r2SCAN+U predicts that CuCsAsO<sub>4</sub> [C2/m] has a unit-cell volume (Z = 4) of 499.2 Å³. r2SCAN+rVV10 gives Zn<sub>2</sub>TeS [Pca2<sub>1</sub>] a cell volume of 748.2 Å³ and a number of atoms in the cell of 32. DFT-r2SCAN gives V<sub>3</sub>SeCl<sub>7</sub> [P3m1] a unit-cell volume of 257.8 Å³ and a number of formula units Z of 1. DFT (LDA) predicts that Ti<sub>2</sub>Br<sub>5</sub>Cl [Amm2] has a unit cell volume (16 atoms) of 402.5 Å³. DFT-PBEsol gives BAl<sub>3</sub>P<sub>3</sub>Sb [P3m1] a volume of the conventional unit cell (8 atoms) of 160.0 Å³ and a volume per atom of 20.00 Å³. r2SCAN+U predicts that Mg2CrRuO6 [No. 146] has a unit-cell volume (hexagonal axes) of 307.8 Å³ and a number of atoms in the cell of 30. DFT-PBE predicts that HfO<sub>2</sub> [P4<sub>2</sub>/nmc] has a cell volume V (Z = 2) of 67.96 Å³. r2SCAN+rVV10 predicts that SnIn<sub>3</sub>Ag<sub>12</sub> [P4/mmm] has a cell volume (16 atoms) of 289.7 Å³. DFT-HSE06 predicts that InBiSb<sub>2</sub>Se<sub>6</sub> [Imm2] has a conventional cell volume (Z = 2) of 523.2 Å³ and a volume per atom of 26.16 Å³. DFT-PBEsol predicts that BiCaO<sub>2</sub>Br [C2/m] has a volume of the conventional unit cell (20 atoms) of 374.8 Å³. HSE12+SOC predicts that Ag<sub>3</sub>Pt [Pm-3m] has a cell volume V of 67.23 Å³, a number of formula units Z of 1 and a volume per atom of 16.81 Å³. DFT-HSE06 gives CaSiSeO<sub>6</sub> [P312] a unit cell volume of 98.82 Å³ and a number of formula units Z of 1. DFT-r2SCAN predicts that Mo<sub>2</sub>Ca<sub>3</sub>Ba<sub>3</sub>N<sub>8</sub> [P2<sub>1</sub>2<sub>1</sub>2<sub>1</sub>] has a unit cell volume of 1166 Å³, a number of formula units Z of 4 and a volume per atom of 18.22 Å³. DFT-HSE06 gives AuSc3O6 [P-1] a unit cell volume (10 atoms) of 114.1 Å³ and a volume per atom of 11.41 Å³. DFT-r2SCAN gives Pd<sub>6</sub>Te [R-3m] a unit-cell volume (hexagonal axes) of 337.9 Å³ and a number of formula units Z of 3. DFT-r2SCAN predicts that MgCaPH [R-3m] has a unit cell volume (hexagonal axes) of 445.1 Å³ and a number of formula units Z of 6.